DFT results

HSE06 gives Zn on Ga's site next to a vacancy of Ga in InGaZnO4 in P2/m (an ordered alloy) (remark: the host may rearrange around Zn_Ga–v_Ga(+2); Zn_Ga–v_Ga(+2) has rearranged away from the named sites) a net spin moment (charge +2) of 4 μB.
HSE06 gives a magnesium substitutional on gallium paired with a carbon substitutional on arsenic in cubic GaAs a net spin moment (charge -2) of 0 μB.
HSE06 gives Al on Zr's site next to Si on Zr's site in monoclinic ZrO2 in P21/c (remark: the host may rearrange around Al_Zr–Si_Zr(+2); another spin is within 0.1 eV) a net spin moment (charge +2) of 3 μB.
HSE06 gives interstitial oxygen paired with an aluminum substitutional on lanthanum in A-La$_2$O$_3$ a net spin moment (charge +1) of 1 μB, a net spin moment (charge 0) of 0 μB and a net spin moment (charge -2) of 0 μB.